When BaSrZn2O4 (Amm2, orthorhombic) is calculated with WC, the unit cell volume is 231.9 Å³ and the number of formula units Z is 2.

We ran DFT (PBEsol) on NaSrBr3 (P63mc) and found that its unit cell volume (Z = 2) is 346.0 Å³ and its volume per atom is 34.60 Å³.

We ran DFT (r2SCAN) on ZrTaSi2 (R-3m, rhombohedral) and found that its unit cell volume (hexagonal axes, Z = 3) is 218.3 Å³.

When ZnNiSb2O5 (P1) is calculated with r2SCAN+U+rVV10, the unit cell volume (Z = 8) is 1003 Å³ and the volume per atom is 13.93 Å³.

When Ti5Ru4Ga (P4/mmm, tetragonal) is calculated with DFT (PBEsol), the cell volume V (Z = 1) is 143.3 Å³.

When B3N2P (Imm2, orthorhombic) is calculated with PET-OMat-S+D3(BJ) (machine-learned potential), the unit cell volume is 90.87 Å³ and the number of formula units Z is 2.

We ran DFT (r2SCAN) on LiNbO3-type gallium iron oxide and found that its volume of the conventional unit cell (hexagonal axes) is 295.5 Å³ and its number of formula units Z is 6.

We ran MACE-MPA-0 (machine-learned potential) on Y3TaO7 (Cmme, orthorhombic) and found that its volume of the unit cell (Z = 4) is 583.1 Å³.

When Pa3Ir3Sb4 (I-43d, cubic) is calculated with DFT (r2SCAN), the volume of the conventional unit cell is 897.6 Å³, the number of formula units Z is 4 and the volume per atom is 22.44 Å³.

We ran DFT (PBEsol) on TaIrRhZn (I-4m2) and found that its cell volume (Z = 2) is 115.8 Å³ and its volume per atom is 14.48 Å³.

We ran DFT (PBEsol) on Sc2CF2 MXene (P-3m1) and found that its unit-cell volume (5 atoms) is 64.05 Å³.

When CsFeTiO4 (Ima2, orthorhombic) is calculated with r2SCAN+U, the cell volume V is 551.0 Å³ and the number of atoms in the cell is 28.

When PbGe9 (I-4m2) is calculated with DFT (PBEsol), the volume of the unit cell is 488.9 Å³ and the number of atoms in the cell is 20.

We ran DFT (r2SCAN) on AlGeO3 (P-31m, trigonal) and found that its conventional cell volume is 116.7 Å³ and its number of formula units Z is 2.

We ran N12 on RuGa3 (P4_2/mnm, tetragonal) and found that its volume of the conventional unit cell (Z = 4) is 275.6 Å³.

When In5Ga3Se8 (Pm, monoclinic) is calculated with DFT (PBEsol), the volume of the conventional unit cell is 385.8 Å³, the number of formula units Z is 1 and the volume per atom is 24.11 Å³.